Simulation summary

[r2SCAN meta-GGA] rhombohedral Ru4MnV3 (R-3m, no. 166): magnetic moment per formula unit = 0.00 μB
[WC] VCo2Al (Fm-3m): magnetic moment per formula unit = 1.99 μB
[DFT (PBEsol)] cubic CuNi (Pm-3m, no. 221): magnetic moment per formula unit = 0.20 μB
[r2SCAN meta-GGA] orthorhombic Co2Pt3Mo3 (Pmm2, no. 25) (remark: another spin order may be lower): magnetic moment per formula unit = 3.51 μB
[HSE06 hybrid DFT] tetragonal AlBe2NaSe4 (I-4, no. 82): magnetic moment per formula unit = 0.00 μB
[r2SCAN+rVV10] orthorhombic ScBa2As2 (Ibam, no. 72): magnetic moment per formula unit = 0.00 μB
[r2SCAN meta-GGA] tetragonal MnCdTe2 (P4/mmm, no. 123) (remark: not the ground state): magnetic moment per formula unit = 4.89 μB
[r2SCAN meta-GGA] monoclinic Gd2GeB2O8 (P21/c, no. 14) (remark: the magnetic order is undecided): magnetic moment per formula unit = 0.00 μB
[r2SCAN meta-GGA] monoclinic aluminium selenide (Cc, no. 9): magnetic moment per formula unit = 0.00 μB
[DFT (PBE)] NaCl-type thorium monosulphide: magnetic moment per formula unit = 0.00 μB
[r2SCAN+U] rhombohedral manganese monoxide (R-3m, no. 166): magnetic moment per formula unit = 0.00 μB
[r2SCAN+rVV10] orthorhombic Ga4Be4SbAs3Te4 (P2221, no. 17): magnetic moment per formula unit = 0.00 μB
[r2SCAN+rVV10] ε-SnCu3 (Pmmn, no. 59): magnetic moment per formula unit = 0.00 μB
[PBE+rVV10L] orthorhombic CoRu3 (Imm2, no. 44) (remark: another spin order may be lower): magnetic moment per formula unit = 0.66 μB
[r2SCAN meta-GGA] LaAlN2 (I-42d): magnetic moment per formula unit = 0.00 μB
[HSE06 hybrid DFT] Sc2Te3 (R-3c): magnetic moment per formula unit = 0.00 μB
[r2SCAN+U] monoclinic WV2O8 (Cm, no. 8): magnetic moment per formula unit = 0.00 μB
[r2SCAN meta-GGA] La2CuNiO6 (R-3): magnetic moment per formula unit = 1.0 μB
[DFT (PBEsol)] tetragonal PdNiCo10Mn8 (I4/mmm, no. 139) (remark: another spin order may be lower): magnetic moment per formula unit = 34.05 μB
[DFT (PBEsol)] cubic dicesium uranium hexabromide (Fm-3m, no. 225): magnetic moment per formula unit = 2.00 μB
[DFT-LDA] Ir3Co2 (R-3m) (remark: other calculations of this phase find no net moment): magnetic moment per formula unit = 2.94 μB
[DFT (PBEsol)] orthorhombic TiLaN2 (Pnma, no. 62): magnetic moment per formula unit = 0.00 μB
[r2SCAN meta-GGA] orthorhombic RhCuCl4 (Imma, no. 74): magnetic moment per formula unit = 0.51 μB
[r2SCAN+U] orthorhombic CuLaO3 (Pnma, no. 62): magnetic moment per formula unit = 0.00 μB